First-principles data

* InCo2CsCl8 (R-3): r2SCAN+U+rVV10 nearest-neighbour Co–Cl distance 2.20 Å, nearest-neighbour In–Cl distance 2.53 Å, nearest-neighbour Cs–Cl distance 3.65 Å
* Zn6Pr2Ge3 (P-62m): r²SCAN ε_2^inter(0.5 eV) 8.0, ε_2^inter(0.75 eV) 18, ε_2^inter(1 eV) 22, ε_2^inter(1.25 eV) 24, ε_2^inter(1.5 eV) 28, ε_2^inter(2 eV) 40
* Sr2CmO4 (Pbam): HSE06 calculated direct gap E_g^dir 1.93 eV
* PaCaLiS4 (Imma): r2SCAN+rVV10 formation energy relative to the convex hull 46 meV per atom, cohesive energy of the solid 5.19 eV atom⁻¹, D_calc 3.82 g cm⁻³, E_form (SOC) -1.910 eV atom⁻¹